- Ta-Ti-W-Ir compound Ta3Ti3WIr5 (Cmm2): PBEsol conventional cell volume (24 atoms) 366.3 Å³
- sodium carbide (NaC) (Immm): WC unit cell volume 140.4 Å³, number of atoms in the cell 8
- vanadium molybdenum arsenide VMoAs2 (P-3m1): PET-OMat-S (machine-learned potential) volume of the unit cell (4 atoms) 63.12 Å³
- La-Ni-Au compound La2Ni2Au3 (C2/m): r²SCAN unit cell volume (Z = 2) 279.9 Å³, volume per atom 19.99 Å³
- sodium indium fluoride NaInF4 (P1): r²SCAN unit cell volume (18 atoms) 200.5 Å³
- Br3 Cl1 Cs2 Ge1 (Immm): GAM cell volume 563.5 Å³, number of formula units Z 2
- hafnium silicon telluride (HfSiTe) (P4/nmm): rev-vdW-DF2 volume of the unit cell (Z = 2) 134.9 Å³
- Cl4 Cs2 I2 Sn1 (I4/mmm): r²SCAN unit-cell volume 662.3 Å³, number of formula units Z 2
- SrAg3GaSe4 (C2/c): r²SCAN unit cell volume (36 atoms) 850.0 Å³
- K2 Rh2 S3 Se1 (Cm): PET-OMat-S (machine-learned potential) unit cell volume 342.1 Å³, number of atoms in the cell 16
- Ta5Nb3N6 (C2/m): r²SCAN+SOC unit cell volume 330.2 Å³, number of atoms in the cell 28, volume per atom 11.79 Å³
- cesium potassium sulfide CsK3S2 (I-42d): PBEsol cell volume V 850.6 Å³, number of formula units Z 4
- Cd2 In1 Li1 Se2 Te2 (Fmm2): r²SCAN cell volume 984.4 Å³, number of atoms in the cell 32
- magnesium vanadium oxide MgV2O4 (I4_1/amd): r²SCAN unit cell volume (Z = 4) 293.4 Å³
- SrPdAsO6 (P312): r²SCAN cell volume 119.0 Å³, number of formula units Z 1
- MgTe (F-43m): optB88-vdW volume of the conventional unit cell (Z = 4) 277.0 Å³, volume per atom 34.63 Å³
- Zr2Pd4Au3 (C2/m): r²SCAN conventional cell volume (18 atoms) 303.1 Å³
- calcium metatantalate (CaTa2O6) (Pmc2_1): PBEsol unit cell volume (Z = 2) 231.3 Å³, volume per atom 12.85 Å³
- Mn-Fe-Co-Ni compound MnFe3Co2Ni2 (Fmmm): PBE conventional cell volume 375.2 Å³, number of atoms in the cell 32, volume per atom 11.73 Å³
- yttrium scandium indium nitride YSc2InN4 (I4/mmm): PET-MAD-S 1.6 (machine-learned potential) volume of the conventional unit cell 201.3 Å³, number of formula units Z 2
- Ru-Rh-Co-Ni compound RuRhCoNi2 (Cm): PET-OMat-S (machine-learned potential) unit cell volume 120.7 Å³, number of formula units Z 2
- Hg4BeS4Se (R3m): HSE06 unit cell volume (hexagonal axes, 30 atoms) 723.5 Å³
- C22H32Te4 (P-1): r²SCAN+D3(BJ)-ATM cell volume (58 atoms) 603.0 Å³, volume per atom 10.40 Å³
- Ti-Ta-Ni-Pt compound TiTa5NiPt (Pmm2): r²SCAN volume of the unit cell (8 atoms) 132.0 Å³